r2SCAN+rVV10 run on P63/mmc Zr(10-11) on Pnma Ni2Ge(001) finished: work of separation = 4.54 J/m², shortest distance across = 2.43 Å, contact potential = -0.83 eV
DFT-PBEsol run on LiYPtPb (F-43m), at the lattice parameters of LiYPtSn (remark: doubtful) finished: mean electronic relative permittivity = 23.44, long-wavelength refractive index (mean over directions) = 4.841